## CaO5SnTi (C2/c)
rigid-ion Morse (force field) results
volume of the unit cell: 430.1 Å³
number of atoms in the cell: 32

## Ga2AlAs3 (P3m1)
PBEsol results
conventional cell volume: 273.4 Å³
number of atoms in the cell: 12